Computed values

Ta2NbIr (P4_2/mmc, no. 131) by SevenNet-l3i5 (machine-learned potential) -> volume of the conventional unit cell 139.5 Å³, number of formula units Z 2
LiClF6 (R-3) by LDA (remark: doubtful: it relaxed to a cell whose proportions differ from the given one's by over 8%) -> volume of the conventional unit cell (hexagonal axes, Z = 3) 280.0 Å³
Nb6C2ON3 (Cm, no. 8) by PBEsol -> volume of the conventional unit cell 275.5 Å³, number of atoms in the cell 24, volume per atom 11.48 Å³
BiGa3N4 (Pmm2, no. 25) by r2SCAN -> volume of the conventional unit cell (8 atoms) 107.0 Å³
TiTe3 (P2_1/m, no. 11) by r2SCAN+D4 -> volume of the conventional unit cell (Z = 2) 220.2 Å³, volume per atom 27.52 Å³
KRbSnI6 (Pc, no. 7) by PBEsol -> volume of the conventional unit cell 735.9 Å³, number of atoms in the cell 18, volume per atom 40.89 Å³
AgCuF2 (P4/mmm, no. 123) by PBE+D3(BJ) -> volume of the conventional unit cell (Z = 1) 54.38 Å³
Pt2Ni (I41/amd) by r2SCAN+rVV10 -> volume of the conventional unit cell (Z = 8) 330.9 Å³
IrRh2Ni2Al5 (R3m) by r2SCAN -> volume of the conventional unit cell (hexagonal axes) 382.8 Å³, number of atoms in the cell 30
MgNiO2 (I4_1/amd, no. 141) by HSE06 (remark: not the ground state) -> volume of the conventional unit cell (16 atoms) 147.2 Å³
Ca3YZr2N6 (C2/m, no. 12) by PBEsol -> volume of the conventional unit cell (24 atoms) 324.4 Å³, volume per atom 13.52 Å³
Be2SSe (P-4m2) by SOGGA -> volume of the conventional unit cell (4 atoms) 61.54 Å³, volume per atom 15.38 Å³
bcc Ag by r2SCAN -> volume of the conventional unit cell (2 atoms) 34.99 Å³, volume per atom 17.49 Å³
NiInSn (Ima2, no. 46) by PBEsol -> volume of the conventional unit cell (12 atoms) 217.5 Å³
ordered Ba0.5Sr0.5Cd2InGa (Amm2, no. 38) by r2SCAN+rVV10+SOC -> volume of the conventional unit cell 512.9 Å³, number of atoms in the cell 20
Ba2TaSbO6 (R3) by r2SCANh -> volume of the conventional unit cell (hexagonal axes) 485.7 Å³, number of formula units Z 3
NbP2 (C2/m) by N12 -> volume of the conventional unit cell 180.6 Å³, number of formula units Z 4
InGa2PSb2 (Cm, no. 8) by PET-MAD-S 1.6 (machine-learned potential) -> volume of the conventional unit cell (Z = 2) 330.2 Å³
CuNiGe4 (R-3m, no. 166) by optPBE-vdW -> volume of the conventional unit cell (hexagonal axes) 306.5 Å³, number of formula units Z 3, volume per atom 17.03 Å³
FeNi2Pt4 (Immm, no. 71) by SevenNet-0 (machine-learned potential) -> volume of the conventional unit cell (Z = 2) 193.0 Å³
wurtzite SiGe (P6_3mc, no. 186) by PBE -> volume of the conventional unit cell 87.52 Å³, number of formula units Z 2
TiPtNiMg (F-43m) by BEEF-vdW -> volume of the conventional unit cell 240.5 Å³, number of formula units Z 4, volume per atom 15.03 Å³
ReAlSi (I4mm, no. 107) by SOGGA -> volume of the conventional unit cell (Z = 2) 80.18 Å³, volume per atom 13.36 Å³
MgAgAs (P4/nmm) by PET-OMAD-S (machine-learned potential) -> volume of the conventional unit cell (Z = 2) 111.7 Å³
CaLa2GaN (P4/mmm, no. 123) by r2SCAN+rVV10 -> volume of the conventional unit cell (5 atoms) 123.5 Å³
BaV2O5 (Pmmn, no. 59) by r2SCAN+U -> volume of the conventional unit cell 232.3 Å³, number of atoms in the cell 16
SnC3 (Imm2) by r2SCAN+rVV10 -> volume of the conventional unit cell (Z = 4) 169.0 Å³
CsPbScF6 (P312) by r2SCAN -> volume of the conventional unit cell 199.7 Å³, number of atoms in the cell 9
RbAg2SbCl6 (R3) by r2SCAN+rVV10 -> volume of the conventional unit cell (hexagonal axes, Z = 3) 827.1 Å³, volume per atom 27.57 Å³
La6Ir3Ag (P21/m) by r2SCAN -> volume of the conventional unit cell (Z = 2) 606.4 Å³
TiWN (P3m1) by PET-MAD-S 1.6 (machine-learned potential) -> volume of the conventional unit cell (Z = 1) 36.04 Å³
LaNiGe2 (Cmcm, no. 63) by r2SCAN -> volume of the conventional unit cell 309.2 Å³, number of formula units Z 4